Computed values

Nb2Te9 (P-1), temperature: 300, bands: hse06, carriers: holes, doping: 19 by strained cells' stresses (r²SCAN+rVV10) → AMSET input longitudinal modulus 32 GPa